Computed values

* Sc2Be2P3 [R-3m]: r2SCAN unit cell volume (hexagonal axes) 325.1 Å³, number of atoms in the cell 21, volume per atom 15.48 Å³
* Ta3Nb3V2N8 [P3m1]: r2SCAN unit-cell volume 165.1 Å³, number of formula units Z 1